{"formula": "Li2La2Ti3O10", "sg": "I4/mmm", "xc": "r²SCAN", "minimum titanium–oxygen bond distance d_min [Å]": 1.77, "minimum lithium–oxygen bond distance d_min [Å]": 2.03, "minimum lanthanum–oxygen bond distance d_min [Å]": 2.53}